Computed values

gadolinium copper oxide Gd$_3$CuO$_6$ (No. 36) | DFT-r2SCAN | formation energy from the elements: -2.91 eV/atom